First-principles data

Calculations on NbIn₅Al in Pmm2, no. 25 with r²SCAN yield a crystallographic density Dx of 6.99 g cm⁻³, a cohesive energy per atom of 3.22 eV atom⁻¹ and a DOS at the Fermi level of 0.46 per eV per atom.
Calculations on vanadium replacing Ti in Ti₂Rh₄Ni₂B in I4/mmm, no. 139 (sublattice concentration 1/8) with r²SCAN yield a ΔE_sub of 1.58 eV.
Calculations on Sc6C2NS2 in C2/m with r²SCAN yield a compression modulus of 120 GPa.
Calculations on LiAgF₂ in C2/m, no. 12 with r2SCAN shifted to the HSE06 gap yield a n (λ = 589 nm, E at 6° to c) of 1.76, a refractive index nearly perpendicular to (100) at a wavelength of 589 nm of 1.84 and a refractive index nb at 589 nm of 1.89.